Calculated properties

With PET-MAD-S 1.6 (machine-learned potential), we obtain for AlIn4Sb5 (R3m) a unit cell volume (hexagonal axes, 30 atoms) of 1015 Å³.